Within r²SCAN, CdC₂N₂S₂ (C2/c) is found to have a mean bond length between the Cd site and its 4 nearest neighbours of 2.414 Å.